DFT results

formula; space group; case; functional; remark; result
orthorhombic Ag2SnSe2S; Cmc21, orthorhombic; F_S center; HSE06; -; "(1+/1-) transition level above the valence band 0.42 eV; (1+/1-) transition level below the conduction band 0.39 eV"
PbB4O7; Pmn21; interstitial B; r2SCAN with HSE06 band edges; further charges may be stable; "(3+/2+) triple donor level above the valence band 3.58 eV; (3+/2+) triple donor level below the conduction band 2.05 eV; (2+/1+) double donor level above the valence band 4.25 eV; (2+/1+) double donor level below the conduction band 1.37 eV"
tetragonal Ni2PdGa2; P4/mbm, tetragonal; -; r²SCAN; -; "plasma energy ħω_p 4.63 eV; Fermi-surface rms average of v_F 4.59 ×10⁵ m/s; ρλ 12.2 ×10⁻¹⁶ Ω m²; smallest intraband plasma frequency 4.43 eV; maximum plasma energy ħω_p 5.00 eV; resistivity scaling figure of merit ρλ for the best axis 10.2 ×10⁻¹⁶ Ω m²"
RhIBr2; C2/m; -; r2SCAN+rVV10 shifted to the HSE06 gap; -; "computed onset–gap separation (E_onset − E_gap) 0.34 eV; E_onset (direct absorption, α = 10/μm) 2.60 eV; direct-transition absorption coefficient α(589 nm) 0.00 per μm; theoretical maximum power conversion efficiency of a 0.5 μm thick solar cell from direct absorption 12.2 %"
orthorhombic Li2GeO3; Cmc21, orthorhombic; Cl_O center, site 8b at 0.15 0.18 0.4; r2SCAN with HSE06 band edges; -; emission FWHM at 300 K for hole capture in charge state -1 0.74 eV
orthorhombic YMnGa2; Cmcm, orthorhombic; -; r²SCAN; -; "electric field gradient (EFG) V_zz at gallium nuclei 5.69 ×10²¹ V/m²; (V_xx − V_yy)/V_zz at the Ga site 0.25; size of the Ga NMR quadrupolar coupling C_Q 23.5 MHz; position of the highest-frequency peak in the gallium NQR spectrum 11.9 MHz"
Rb4SeS; P4/mmm; -; r2SCAN+rVV10; -; compression modulus 18 GPa
hexagonal Zr6PdIn2; P-62m, hexagonal; -; r²SCAN; -; "Zr–Pd nearest-neighbor distance 2.73 Å; Zr–In nearest-neighbor distance 3.05 Å"